* Th2FeB10 (space group Pbam): r2SCAN meta-GGA unscreened free-carrier plasma energy ħω_p 3.26 eV, smallest eigenvalue of the unscreened plasma frequency tensor 2.76 eV, lowest plasmon frequency 18.15 eV, absorptance averaged over the solar spectrum in the opaque limit 54 %, luminous transmittance T_lum for a 10 nm thin film 35 %, spectral width of the hyperbolic regime 0.00 eV